Formula  Space group  Functional  Mean Sc–neighbor distance (6 nearest neighbors) [Å]  Mean Al–neighbor distance (6 nearest neighbors) [Å]
InSc2AlO6  Cm, #8  r2SCAN meta-GGA  2.147  2.001